Simulation summary

When Sr7Ga4TiTa4O24 (P1) is calculated with DFT (r2SCAN), the volume is 12.3 A^3/atom.
We ran SevenNet-l3i5 (machine-learned potential) on Y2PtAuGa4Al8 (I4/mmm) and found that its frequency of the lowest Γ-point optical mode (negative values denote imaginary frequencies) is 43.79 cm-1.
When Zr3Nb2TaGe4 (P2/m) is calculated with DFT (r2SCAN), the volume is 17.9 A^3/atom.
We ran DFT (r2SCAN) on HoCoGe2 (Cmcm) and found that its average Bader volume of Ho is 16.3 Å³, its average Bader volume of Co is 14.0 Å³ and its average Bader volume of Ge is 19.4 Å³.
When InAl5As3Sb3 (P3m1) is calculated with hybrid DFT (HSE06), the calculated minimum direct band gap is 1.064 eV.
We ran optPBE-vdW on CaTl2As2 (P63/mmc) and found that its density of electronic states g(E) within roughly 0.2 eV on either side of the Fermi level is 0.141 states/eV per atom.
When Sr2Ir5Zn12 (R-3m) is calculated with DFT (r2SCAN), the Ir–Ir nearest-neighbor distance is 2.51 angstrom, the shortest Ir–Zn distance is 2.57 angstrom and the shortest Sr–Ir distance is 3.17 angstrom.
When Co4Pd3Ni2 (C2/m) is calculated with EAM (force field), the volume is 12.5 A^3/atom.
We ran DFT (r2SCAN) on ErNiSi3 (Cmmm) and found that its real dielectric function ε1(633 nm) is 8.1 and its imaginary part of the dielectric function at 633 nm is 20.
When a (1 0 0)-oriented surface of Ag2CuSnSe4 (I-4) (14.7 Å thin film) is calculated with DFT (PBEsol), the electron work function is 5.09 eV.
When CaCr2(P2O7)2 (P1) is calculated with r2SCAN+U shifted to the HSE06 gap, the RI (long-wavelength limit) is 1.71, the ion-clamped dielectric constant is 2.93, the refractive index at 589 nm is 1.73, the long-wavelength birefringence is 0.029, the 589 nm birefringence is 0.033 and the V-number is 48.
When In3Ga4P6As (Cm) ((100) plane strained biaxially by -1.5%) is calculated with DFT (r2SCAN), the volume is 22.4 A^3/atom.
When Hg2VO3(AsO4) (Cm) is calculated with DFT (r2SCAN), the shortest As–O distance is 1.68 angstrom, the shortest V–O distance is 1.69 angstrom and the shortest Hg–O distance is 2.25 angstrom.
We ran DFT (r2SCAN) on Ba2AlTe3O12 (R-3m) and found that its real dielectric function ε1(633 nm) is 2.7 and its imaginary part of the dielectric function at 633 nm is 0.12.
When Bi2CdGeO6 (P21/c) is calculated with DFT (r2SCAN), the hull distance is 0.0 meV atom⁻¹, the cohesive energy per atom is 4.15 eV per atom, the density ρ is 7.68 g/cm3 and the energy of formation including the spin-orbit interaction is -1.404 eV per atom.
When electrons as charge carriers in SrAl2(PO4)2F2 (P212121) is calculated with HSE06+SOC, the S (300 K, doping 1e+18 cm⁻³) is -433 μV K⁻¹, the S (300 K, doping 1e+19 cm⁻³) is -241 μV K⁻¹, the S (300 K, doping 1e+20 cm⁻³) is -92 μV K⁻¹ and the S (300 K, doping 1e+21 cm⁻³) is -18 μV K⁻¹.
We ran PET-MAD-S 1.6 (machine-learned potential) on PbMg2ZnSe4 (Pm) (remark: without LO-TO splitting) and found that its ω_max(Γ) is 284 cm-1.
Experimentally, PdAl (phase not stated) has a formation enthalpy of -180 kJ/mol. When B20 PdAl is calculated with hybrid DFT (HSE06), the formation enthalpy is -1.09 eV per atom.
We ran DFT (r2SCAN) on NaCdPO4 (Pnma) and found that its electron polaron coupling constant α is 2.36, its conduction-band polaron binding energy is 134 meV, its polaron-renormalized electron effective mass is 0.71 m_e and its mean longitudinal optical phonon energy is 55 meV.
When a (1 0 0)-oriented surface of Bi6Cr2O15 (Ccc2) (top layer a half-occupied layer of O, then O) is calculated with DFT (r2SCAN), the calculated electronic band gap of the surface is 1.68 eV.
When InSe(0001) (R3m) deposited on Te(10-10) (P3121) is calculated with r2SCAN+rVV10, the work of separation (WoS) is 0.23 J/m2, the shortest interfacial contact distance is 3.50 angstrom and the interface dipole barrier is 0.03 eV.
We ran DFT (r2SCAN) on ScGaF6 (Fm-3m) and found that its shortest Ga–F distance is 1.88 angstrom and its shortest Sc–F distance is 2.01 angstrom.
We ran DFT (r2SCAN) on Ca6Ni2Sn (Immm) and found that its number of interstitial electrons per formula unit is 1.01.
When PdCu6Zn2 (C2/m) is calculated with DFT (r2SCAN), the width of the hyperbolic frequency range is 0.00 eV and the avg. Im ε_inter for λ from 800 to 2500 nm is 21.
When a carbon substitutional on arsenic (C(As)) in CaMg2As2 (P-3m1) (at the allowed chemical potentials that minimize its formation energy) is calculated with r2SCAN with HSE06 band edges (remark: further charges may be stable), the charge-state 0 formation energy (EF at the VB maximum) is 2.24 eV and the charge-state -1 formation energy (EF at the VB maximum) is 2.59 eV.
When Pnma SrH2(001) on C2/c LaNbO4(110) is calculated with r2SCAN+rVV10, the work of separation (WoS) is 1.40 J/m2, the shortest interfacial contact distance is 2.36 angstrom and the interface dipole barrier is 0.70 eV.
In experiments on NaBO2 (R-3c), the formation enthalpy is -977 kJ/mol, or -2.531 eV/atom (298 K). We ran HSEsol on NaBO2 (sodium metaborate) (R-3c) and found that its formation enthalpy is -2.38 eV per atom.
When TiSeS (P2/m) is calculated with r2SCAN+rVV10, the volume-specific absorption cross-section σ_abs/V of a small sphere in H₂O (400–700 nm) is 15 μm²/μm³ and the volume-specific absorption cross-section σ_abs/V of a small sphere in H₂O (700–1350 nm) is 4.3 μm²/μm³.
When NiRu4Ga5 (P4/mmm) is calculated with DFT (r2SCAN), the principal component of the electric field gradient at the nickel site is -3.93 ×10²¹ V/m², the asymmetry parameter of the electric field gradient at Ni is 0.00, the magnitude of e²qQ/h at the Ni site is 15.4 MHz and the Ni NQR frequency ν_NQR (highest line) is 7.71 MHz.
When Sr3Ce2ThP6 (C2/m) is calculated with r2SCAN+SOC, the spin splitting ΔEVB is 0.00 meV, the k-linear spin-splitting coefficient of the valence band is 0.00 eV Å, the magnitude of the conduction-band spin splitting is 0.00 meV and the conduction band spin splitting parameter αc is 0.00 eV Å.
In experiments on Al2O3 (R-3c), the mean surface energy is 1 J/m² (from equilibrium with liquid nickel, sessile drop). When a (01-15)-oriented surface of corundum (aluminum oxide) is calculated with DFT (r2SCAN), the specific surface energy is 2.26 J/m2.
We ran hybrid DFT (HSE06) on Y4AsP2Te (Cmmm) (remark: without LO-TO splitting) and found that its ω_max(Γ) is 273 cm-1.